Computed values

[HSE06+D3(BJ)] LuBrI2 [P21/m, monoclinic], +1.5% biaxial strain parallel to (010): frequency of the lowest Γ-point optical mode (negative values denote imaginary frequencies) = 35.06 1/cm